Calculated properties

[HSE06 hybrid DFT] Ca₅Sn₂As₆ (calcium tin arsenide) in Pbam: unit cell volume (26 atoms) = 674.4 Å³
[DFT (PBEsol)] SrZnAs (strontium zinc arsenide) in C2/m: unit cell volume = 294.5 Å³, number of formula units Z = 4
[r2SCAN+U] Na₁₀Cu₅Ti₄SnO₂₀ in C2/m: unit cell volume (Z = 2) = 862.4 Å³
[PET-MAD-S 1.6+D3(BJ) (machine-learned potential)] Ga8Se7S in P3m1: unit cell volume = 383.5 Å³, number of formula units Z = 1
[MACE-MPA-0 (machine-learned potential)] Au2Cu2SnSb in I4mm: unit cell volume = 228.6 Å³, number of formula units Z = 2, volume per atom = 19.05 Å³
[HSE06+D3] Sn₂S₃Se in C2/m: unit cell volume (24 atoms) = 589.3 Å³, volume per atom = 24.55 Å³
[DFT (PBE)] Li2Ni5Ga in I4/mmm: unit cell volume = 179.8 Å³, number of atoms in the cell = 16, volume per atom = 11.24 Å³
[DFT (PBEsol)] Ir2Cu4Al9 in P-3m1: unit cell volume (Z = 1) = 225.0 Å³
[HSE06 hybrid DFT] RhPd₃Zn₄ intermetallic in P4/mmm: unit cell volume = 111.2 Å³, number of atoms in the cell = 8
[DFT (PBE)] ZrTa intermetallic in P4/mmm: unit cell volume (Z = 1) = 41.10 Å³
[DFT (PBE)] Pr₅NiPb₃ intermetallic in P6₃/mcm: unit cell volume = 554.8 Å³, number of atoms in the cell = 18
[r2SCAN+rVV10] IrPdSi in F-43m: unit cell volume = 176.7 Å³, number of atoms in the cell = 12
[PET-OMAD-S (machine-learned potential)] Sc₅N₄P in C2/m: unit cell volume = 249.9 Å³, number of atoms in the cell = 20, volume per atom = 12.49 Å³
[r2SCAN meta-GGA] NaHgIn intermetallic in P-6m2: unit cell volume (Z = 1) = 74.73 Å³
[r2SCAN meta-GGA] Cs2MgBr2Cl2 in I4/mmm: unit cell volume = 472.4 Å³, number of formula units Z = 2
[r2SCAN+rVV10] GeTe in R-3m: unit cell volume (hexagonal axes, Z = 6) = 342.6 Å³